First-principles data

According to r2SCAN+rVV10, LaHCl2 (R3m) has an E_above_hull of 0.0 meV atom⁻¹, a cohesive energy of 4.46 eV/atom and a mass per unit volume of 3.87 g/cc.
At the r2SCAN+rVV10 level, tetragonal Ba₄P₂Pd (I4̄2d) shows an E_above_hull of 0.0 meV atom⁻¹, a cohesive energy of 3.98 eV/atom and a mass per unit volume of 5.21 g/cc.
According to r2SCAN, monoclinic C₂O₆PuRb (C2/c) has an E_above_hull of 0.0 meV atom⁻¹, a cohesive energy of 5.83 eV/atom, a mass per unit volume of 5.15 g/cc and a formation energy with SOC of -2.194 eV/atom.
At the r2SCAN level, monoclinic B₂BaCdO₅ (C2) shows an E_above_hull of 26 meV atom⁻¹, a cohesive energy of 5.81 eV/atom and a mass per unit volume of 4.69 g/cc.
According to r2SCAN+rVV10, C18H15AlCl3P (P-1) has an E_above_hull of 146 meV atom⁻¹, a cohesive energy of 5.06 eV/atom and a mass per unit volume of 1.46 g/cc.
According to r2SCAN+U, tetragonal CrGe₂O₈Pa (I4̄m2) has an E_above_hull of 216 meV atom⁻¹, a mass per unit volume of 6.34 g/cc and a formation energy with SOC of -2.403 eV/atom.
According to r2SCAN, PbSeO4 (P21/c) has an E_above_hull of 0.0 meV atom⁻¹, a cohesive energy of 3.83 eV/atom, a mass per unit volume of 6.42 g/cc and a formation energy with SOC of -0.978 eV/atom. In experiments on it, the density is 6.37 g/cm³ (293 K) and the formation enthalpy is -609.2 kJ/mol, or -1.052 eV/atom (298 K).
According to r2SCAN, triclinic O₈PtRbS₂ (P1̄) has an E_above_hull of 7 meV atom⁻¹, a cohesive energy of 4.26 eV/atom, a mass per unit volume of 4.41 g/cc and a formation energy with SOC of -1.345 eV/atom.
According to r2SCAN+U, triclinic Li₅Ni₃O₁₀Sn₂ (P1̄) has an E_above_hull of 20 meV atom⁻¹, a mass per unit volume of 5.35 g/cc and a formation energy with SOC of -1.808 eV/atom.
At the r2SCAN+rVV10 level, CdCl2-type Cl₂Mg shows an E_above_hull of 0.0 meV atom⁻¹, a cohesive energy of 3.71 eV/atom and a mass per unit volume of 2.38 g/cc. In the lab, it shows a cohesive energy of 247 kcal/mol and a density of 2.325 g/cm³ (chloromagnesite).
According to r2SCAN+rVV10, Cs3Ag2NpBr9 (P-3m1) has an E_above_hull of 29 meV atom⁻¹, a cohesive energy of 3.32 eV/atom, a mass per unit volume of 5.00 g/cc and a formation energy with SOC of -1.522 eV/atom.
According to r2SCAN+rVV10, monoclinic Cl₇OsTl₃ (Cm) has an E_above_hull of 86 meV atom⁻¹, a cohesive energy of 3.22 eV/atom, a mass per unit volume of 5.56 g/cc and a formation energy with SOC of -0.920 eV/atom.
According to r2SCAN, monoclinic Cs₃F₆Hg (P2₁/c) has an E_above_hull of 14 meV atom⁻¹, a cohesive energy of 3.10 eV/atom, a mass per unit volume of 5.04 g/cc and a formation energy with SOC of -2.330 eV/atom.
According to r2SCAN+U, trigonal CrCsO₈W₂ (P3̄m1) has an E_above_hull of 46 meV atom⁻¹ and a mass per unit volume of 4.99 g/cc.
According to r2SCAN+rVV10, TlInBrCl (R3m) has an E_above_hull of 83 meV atom⁻¹, a cohesive energy of 2.85 eV/atom, a mass per unit volume of 5.43 g/cc and a formation energy with SOC of -0.859 eV/atom.
At the r2SCAN+rVV10 level, orthorhombic At₃BrCd₂ (Pmm2) shows an E_above_hull of 47 meV atom⁻¹, a mass per unit volume of 6.37 g/cc and a formation energy with SOC of -0.529 eV/atom.
According to r2SCAN, triclinic CrDy₆S₁₄Si₂ (P1) (remark: 4f levels left out) has an E_above_hull of 0.0 meV atom⁻¹, a mass per unit volume of 5.37 g/cc and a total magnetization excluding 4f moments of 0.00 μB per formula unit.
At the r2SCAN level, rhombohedral Ba₄GeSi (R3̄m) shows an E_above_hull of 34 meV atom⁻¹, a cohesive energy of 3.29 eV/atom and a mass per unit volume of 4.21 g/cc.
According to r2SCAN+rVV10, triclinic C₁₅H₈O₄ (P1̄) has an E_above_hull of 247 meV atom⁻¹, a cohesive energy of 5.62 eV/atom and a mass per unit volume of 1.62 g/cc.
According to r2SCAN+rVV10, monoclinic CaO₆Se₂Tl₂ (C2/m) has an E_above_hull of 38 meV atom⁻¹, a cohesive energy of 4.10 eV/atom, a mass per unit volume of 6.11 g/cc and a formation energy with SOC of -1.391 eV/atom.
According to r2SCAN+rVV10, monoclinic K₂PaSe₆U₂ (C2/m) has an E_above_hull of 32 meV atom⁻¹, a cohesive energy of 4.98 eV/atom, a mass per unit volume of 5.87 g/cc and a formation energy with SOC of -1.605 eV/atom.
At the r2SCAN+rVV10 level, monoclinic C₈H₁₄O₁₀ (P2₁/c) shows an E_above_hull of 86 meV atom⁻¹, a cohesive energy of 4.65 eV/atom and a mass per unit volume of 1.69 g/cc.
According to r2SCAN+rVV10, orthorhombic AgCl₂SSb (Cmcm) has an E_above_hull of 18 meV atom⁻¹, a cohesive energy of 3.01 eV/atom, a mass per unit volume of 4.72 g/cc and a formation energy with SOC of -0.669 eV/atom.
At the r2SCAN level, monoclinic Na₂O₄Ru (P2₁/c) shows an E_above_hull of 0.0 meV atom⁻¹, a cohesive energy of 4.30 eV/atom and a mass per unit volume of 3.98 g/cc.